| formula | space group | case | theory | remark | result |
|---|---|---|---|---|---|
| PuK2RbI6 | R3 | - | r2SCAN+rVV10 | - | magnetic moment at the Pu site 4.93 μ_B |
| C5H12CdCl3N | Cc | - | r2SCAN+rVV10 shifted to the HSE06 gap | - | absorption threshold for vertical transitions at α = 1 μm⁻¹ 6.02 eV; calculated excess of the optical onset over the energy gap 0.36 eV; absorption threshold for vertical transitions at α = 10 μm⁻¹ 6.25 eV; direct optical absorption coefficient α at λ = 589 nm 0.00 per μm; maximum theoretical PV efficiency for a 0.5-micrometer-thick absorber (direct absorption only) 0.0 % |
| GaAu5Mg | P4/mmm | - | DFT-r2SCAN | - | partial DOS of Au 5d states at EF per eV and Au atom 0.083; partial DOS of Ga 4s states at EF per eV and Ga atom 0.12; partial DOS of Ga 4p states at EF per eV and Ga atom 0.37 |
| SnAg3 | P6_3/mmc | (10-10) surface plane, film 10.3 angstroms in thickness | DFT-HSE06 | doubtful: it includes the strain energy of another functional's geometry | E_surf 0.69 J m⁻² |
| SnAuSbTe3 | P2_1/m | (010) surface plane, film 6.4 angstroms in thickness | DFT-PBEsol | - | surface EA 4.22 eV |
| SnPdNb2 | P2_1/m | - | DFT-r2SCAN | - | real part of the dielectric function at 633 nm -3.3; ε″(633 nm) 27 |
| K4ThMo4O16 | I41/a | - | DFT-r2SCAN | - | average QTAIM charge of K 0.89 e; average QTAIM charge of Th 2.93 e; average QTAIM charge of Mo 2.72 e; average QTAIM charge of O -1.08 e |
| Pnma BaCO3(001) on P63mc GaN(10-10) | - | - | r2SCAN+rVV10 with HSE06 band edges | - | hole barrier from BaCO3 into GaN -1.35 eV; electron barrier from GaN into BaCO3 1.71 eV |
| PuSrRb2Br6 | P2_1/c | - | r2SCAN+U | - | formation enthalpy -2.10 eV per atom |
| Zr6AlN4 | Cmcm | - | DFT-r2SCAN | - | interband ε2 at 0.5 eV 61; interband ε2 at 0.75 eV 46; interband ε2 at 1 eV 39; interband ε2 at 1.25 eV 30; interband ε2 at 1.5 eV 24; interband ε2 at 2 eV 16 |
| ULiNaCl6 | P-31c | - | DFT-HSE06 | - | calculated Eg^dir 3.30 eV |
| ScPd3(111)/NaBiO3(0001) interface | - | - | r2SCAN+rVV10 with HSE06 band edges | this method failed a lab check: a barrier's change between two metals on one substrate | electron injection barrier -0.875 eV; hole injection barrier 3.51 eV |
| Al2GaB2N5 | Imm2 | (010) surface plane, film 21.4 angstroms in thickness | r2SCAN+SOC | - | surface EA 1.81 eV |
| In2Ag3Cu3 | R-3m | - | HLE17 | doubtful: the k-mesh, or the interpolation on it, may be too coarse | density of electronic states g(E) within roughly 0.2 eV on either side of the Fermi level 0.302 states/eV per atom |
| Co4RhTa | F-43m | - | DFT-HSE06 | - | net magnetization 1.28 Bohr magnetons per atom |
| UMgKBr6 | P-31c | - | r2SCAN+U | - | magnetic moment at the U site 2.79 μ_B |